Simulation summary

Within r2SCAN meta-GGA, Ge3 Rh6 Si1 Y1 in P-6m2, no. 187 is found to have an electric field gradient (EFG) Vzz at yttrium nuclei of -3.87 ×10²¹ V/m², an asymmetry parameter of the electric field gradient at Y of 0.00, an electric field gradient (EFG) Vzz at germanium nuclei of 8.19 ×10²¹ V/m², an asymmetry parameter of the electric field gradient at Ge of 0.46, a Ge quadrupolar coupling constant CQ (absolute value) of 38.8 MHz and a highest Ge NQR frequency of 6.36 MHz.
Within HSE06 + SOC, holes in Hg2 Mg1 Te3 in Cmc21, no. 36 is found to have a thermopower at 900 K for a doping level of 1e+18 cm⁻³ of 554 μV K⁻¹, a thermopower at 900 K for a doping level of 1e+19 cm⁻³ of 421 μV K⁻¹, a thermopower at 900 K for a doping level of 1e+20 cm⁻³ of 232 μV K⁻¹ and a thermopower at 900 K for a doping level of 1e+21 cm⁻³ of 79 μV K⁻¹.
Ba12Hf6Zr5TiO36 in P4/mmm was studied in r2SCAN meta-GGA, where its net magnetization equals 0.00 μ_B/atom.
Within r2SCAN+U, magnesium manganite in Cm, no. 8 is found to have an average Bader charge of Mg of 1.75 e, an average Bader charge of Mn of 1.79 e and an average Bader charge of O of -1.33 e.
Au4 Ge2 Si2 Y3 in Immm, no. 71 was studied in r2SCAN meta-GGA, where its optical reflectivity R at 450 nm equals 49 %, its optical reflectivity R at 550 nm equals 50 %, its optical reflectivity R at 633 nm equals 50 % and its optical reflectivity R at 650 nm equals 49 %.
Within r2SCAN meta-GGA, the Mössbauer signal from 119Sn nuclei in calcium stannate in R-3, no. 148 is found to have a Sn isomer shift δ (vs. CaSnO3 or SnO2) of 0.19 mm/s, a ΔEQ(Sn) of -0.26 mm/s, an electric field gradient (EFG) Vzz at tin nuclei of 3.14 ×10²¹ V/m² and an asymmetry parameter of the electric field gradient at Sn of 0.00.
Within r2SCAN meta-GGA, Al2 Ir2 Mn2 Ta1 Zr1 in P-4m2, no. 115 is found to have an electric field gradient (EFG) Vzz at zirconium nuclei of -0.27 ×10²¹ V/m², an asymmetry parameter of the electric field gradient at Zr of 0.00, a Zr quadrupolar coupling constant CQ (absolute value) of 1.14 MHz, a highest Zr NQR frequency of 0.342 MHz, an electric field gradient (EFG) Vzz at tantalum nuclei of 2.76 ×10²¹ V/m² and an asymmetry parameter of the electric field gradient at Ta of 0.00.
thomsenolite (NaCaAlF6·H2O) was studied in r2SCAN meta-GGA, where its r.m.s. amplitude of vibration of aluminum parallel to the a axis at 298 K equals 0.078 angstrom, its root mean square displacement (RMSD) of Al along the crystallographic b axis at 298 K equals 0.077 angstrom, its √⟨u_c²⟩ of Al at 298 K equals 0.074 angstrom, its r.m.s. amplitude of vibration of oxygen parallel to the a axis at 298 K equals 0.105 angstrom, its root mean square displacement (RMSD) of O along the crystallographic b axis at 298 K equals 0.101 angstrom and its √⟨u_c²⟩ of O at 298 K equals 0.106 angstrom.
Ag1 B1 in R-3m, no. 166 was studied in vdW-DF-cx, where its electronic DOS in a window of about ±0.2 eV centered on the Fermi energy equals 0.264 states/eV per atom.
Within HSE06 hybrid DFT, Ca4 Cl1 I1 N2 in P-6m2, no. 187 (uniaxially strained by -1% along [11-20]) is found to have a cell length c of 13.95 angstrom, a density of 3.500 g/cm³, a mean nearest-neighbour distance of 2.621 angstrom, a distance from calcium to the closest atom in its first coordination shell of 2.451 angstrom, a longest Ca bond length in the first coordination shell of 2.476 angstrom and a strain averaged over the two transverse directions of 0.214 %.
Within r2SCAN meta-GGA, Mn1 Pd2 in Pnma, no. 62 is found to have a cell volume per atom of 14.8 Å3/atom.
Within r2SCAN meta-GGA, Ni2 Se3 Zn1 in P-3m1, no. 164 is found to have an imaginary part of the interband dielectric function at 3 eV of 9.4 and an imaginary part of the interband dielectric function at 5 eV of 7.5.
Within HSE06 + SOC, holes in Al2 Ge1 Te1 in I-42d, no. 122 is found to have a peak relaxation-time-normalized power factor at 300 K of 9.3 ×10¹⁰ W/(m K² s), a peak relaxation-time-normalized power factor at 600 K of 32 ×10¹⁰ W/(m K² s) and a peak relaxation-time-normalized power factor at 900 K of 58 ×10¹⁰ W/(m K² s).
Within r2SCAN + SOC, β-gallium selenide is found to have an a-axis electrical conductivity per relaxation time σ/τ of the undoped material at 900 K of 0.00077 ×10¹⁸ per Ω m s and a c-axis electrical conductivity per relaxation time σ/τ of the undoped material at 900 K of 0.0015 ×10¹⁸ per Ω m s.
C15H15NO3 in P21, no. 4 was studied in r2SCAN+rVV10, where its electric field gradient (EFG) Vzz at nitrogen nuclei equals -10.3 ×10²¹ V/m², its asymmetry parameter of the electric field gradient at N equals 0.06, its N quadrupolar coupling constant CQ (absolute value) equals 5.10 MHz and its highest N NQR frequency equals 3.90 MHz.
C6H8F4Hg2N2 in P-1, no. 2 was studied in HSE06+D3(BJ), where its cell volume per atom equals 10.0 Å3/atom.